Calculated properties

- Zr2Co2Pt (P4/mbm): r2SCAN meta-GGA convex hull distance ΔE_hull 105 meV per atom, cohesion energy 5.83 eV per atom, total DOS at the Fermi energy 0.64 per eV per atom, γ_bare 7.60 mJ/(mol K²), calculated density 10.38 g/cm^3, SOC-corrected formation energy -0.523 eV per atom